Calculated properties

crystal & symmetry & theory & unit cell volume [Å³] & number of formula units Z \\
\hline
PoSe3 & P-3m1 & optB86b-vdW & 328.7 & 3 \\